* LaRu2GeN in No. 63: PET-MAD-S 1.6 (machine-learned potential) volume of the unit cell (20 atoms) 322.4 Å³, volume per atom 16.12 Å³
* CaIrO3 in No. 63: revPBE+D3 conventional cell volume (Z = 4) 226.4 Å³, volume per atom 11.32 Å³
* Ac2BiI2 in No. 160: optB86b-vdW cell volume V (hexagonal axes, 15 atoms) 651.5 Å³
* Ta3VC4 in No. 221: DFT (PBEsol) conventional cell volume 84.36 Å³, number of atoms in the cell 8, volume per atom 10.55 Å³
* LaPdScS3 in No. 11: DFT (r2SCAN) volume of the conventional unit cell 243.2 Å³, number of formula units Z 2
* δ′-NbN in P63/mmc: r2SCAN-L conventional cell volume 42.90 Å³, number of atoms in the cell 4
* GeSi2N4 in No. 9: DFT (PBE) unit cell volume (28 atoms) 289.6 Å³, volume per atom 10.34 Å³
* ScBr3 in No. 176: MS0 cell volume (Z = 2) 291.2 Å³
* Ba2Lu2O5 in No. 46: DFT (r2SCAN) cell volume 645.5 Å³, number of formula units Z 4
* Mn4Co4Ge7 in No. 139: DFT (r2SCAN) cell volume (60 atoms) 819.0 Å³, volume per atom 13.65 Å³
* AuCuHg2Si2 in No. 22: SevenNet-l3i5 (machine-learned potential) cell volume (24 atoms) 440.5 Å³
* BiCuSeO in P4/nmm: DFT (r2SCAN) unit cell volume (Z = 2) 138.8 Å³
* Ta3GaC2 in P63/mmc: DFT (r2SCAN) unit-cell volume 157.4 Å³, number of atoms in the cell 12
* Rh4NiAgAl6 in No. 12: DFT (PBEsol) volume of the conventional unit cell 321.1 Å³, number of atoms in the cell 24, volume per atom 13.38 Å³
* monoclinic Ba2BiSbO6: DFT (r2SCAN) conventional cell volume (Z = 2) 314.4 Å³, volume per atom 15.72 Å³
* WP2 in Cmc21: PET-MAD-S 1.6 (machine-learned potential) unit cell volume 177.8 Å³, number of formula units Z 4